Simulation summary

| Crystal | Space group | Functional | Remark | Result |
|---|---|---|---|---|
| Ag1 Bi3 O6 | P2/m | DFT (r2SCAN) | - | lowest optical phonon at the zone centre (negative if imaginary) 31.27 cm⁻¹ |
| Cr3 Mn3 O16 Te2 | P1 | r2SCAN+U | - | volume 11 Å³/atom |
| diindium triselenide (In2Se3) | Cc | r2SCAN+rVV10 | - | distance to the next valence band 0.12 eV |
| Mn1 Nb2 Ti1 | I4/mmm | DFT (r2SCAN) | - | elastic constant (C11) 235 GPa; elastic constant (C12) 190 GPa; elastic constant (C13) 135 GPa; elastic constant (C33) 216 GPa; elastic constant (C44) 60.8 GPa; elastic constant (C66) 85.8 GPa |
| Ag1 Al1 Se1 Te1 | Cc | mBEEF | - | volume 28 Å³/atom |
| RuB2(110) (Pmmn)/CdF2(111) (Fm-3m) stack | - | r2SCAN+rVV10 with HSE06 band edges | this method failed a lab check: a barrier's change between two metals on one substrate | electron barrier 0.662 eV; hole barrier 4.56 eV |
| P2 Rb3 S8 Sm1 | P2_1 | r2SCAN and r2SCAN+rVV10 | - | refractive indices for light polarised (at θ = 43° from z and φ = 180° from x) 1.911; refractive indices for light polarised (along b) 2.035; refractive indices for light polarised (at θ = 47° from z and φ = 0° from x) 2.047 |
| amorphous Ta58Y34Zr8 oxide | - | r2SCAN+rVV10 | a learned potential made the glass | density 7.09 g/cm³ |